DFT results

When monoclinic MnRbSe2 [C2/c] is calculated with SevenNet-0 (machine-learned potential), the unit cell volume (Z = 4) is 508.8 Å³.
We ran PET-OMat-S (machine-learned potential) on orthorhombic Al10MoNb2Pt2W [Fmm2] and found that its unit-cell volume is 998.1 Å³ and its number of formula units Z is 4.
When trigonal CdSnTe2 [P3m1] is calculated with rVV10, the unit cell volume is 278.6 Å³ and the number of atoms in the cell is 8.
We ran PBEsol on monoclinic Ge2SiSn2 [Cm] and found that its volume of the unit cell is 531.0 Å³ and its number of formula units Z is 4.
When hexagonal Au2Ta [P6/mmm] is calculated with MACE-MPA-0 (machine-learned potential), the unit-cell volume is 51.80 Å³ and the number of formula units Z is 1.
We ran PBE on cubic Ru3Ta [Pm-3m] and found that its volume of the unit cell is 59.18 Å³ and its number of atoms in the cell is 4.
When vacancy-ordered double perovskite K2TiCl6 [Fm-3m] is calculated with PBEsol, the conventional cell volume is 917.2 Å³, the number of atoms in the cell is 36 and the volume per atom is 25.48 Å³.
We ran PBEsol on Sr5Pd [P4/mmm] and found that its unit-cell volume (6 atoms) is 249.1 Å³ and its volume per atom is 41.52 Å³.
We ran PET-OMat-S (machine-learned potential) on TaWNb2C4 [P3m1] and found that its volume of the conventional unit cell is 91.15 Å³ and its number of atoms in the cell is 8.
When cubic ferric oxide [Ia-3] is calculated with r2SCAN+U, the unit-cell volume (Z = 16) is 836.0 Å³.
When YZrIn4 [F-43m] is calculated with r2SCAN, the volume of the conventional unit cell (Z = 4) is 565.4 Å³ and the volume per atom is 23.56 Å³.
When monoclinic BiSSb3Te5 [Cm] is calculated with PBE+D3(BJ), the unit cell volume (20 atoms) is 609.5 Å³ and the volume per atom is 30.47 Å³.